Task: estimate the DFT (r2SCAN) result for LiCuS₄ (P2₁/c).
Answer: ratio of the second-greatest to the greatest of the three principal plasma energies 0.87 and redness a* less yellowness b* 35

Q: What does DFT (r2SCAN) give for Sr3CrN3 (P63/m) (remark: only rough, in a semimetal)?
A: The ratio of the second-greatest to the greatest of the three principal plasma energies is 0.26.